Simulation summary

Te4O9 [#148], Mn_{Te} defect (4-fold site), 1 in 8 by rev-vdW-DF2 => net spin moment of the cell 2.999 μB, largest spin moment on one atom 2.557 μB
In3Ga3S2Se4 [#156], Cl_{Se} defect (site 1 of 4), 1 in 12 by LDA (remark: doubtful) => net spin moment of the cell 0.336 μB, largest spin moment on one atom 0.016 μB
barium strontium tantalum oxide (Ba3SrTa2O9) [#164], Ge_{Ta} defect, 1 in 4 by r²SCAN => net spin moment of the cell 1 μB, largest spin moment on one atom 0.245 μB
lithium strontium copper fluoride (LiSrCuF6) [#149], Br_{F} defect, 1 in 18 by v2-sregTM => net spin moment of the cell 6.005 μB, largest spin moment on one atom 1.152 μB